Calculations on O vacancy in LaRhO3 in Pnma (site 8d at 0.2 0.55 0.7) with HSE06 yield an ε(1+/0) − E_v of 0.11 eV, an E_c − ε(1+/0) of 2.02 eV, an ε(0/1-) − E_v of 1.20 eV and an E_c − ε(0/1-) of 0.93 eV.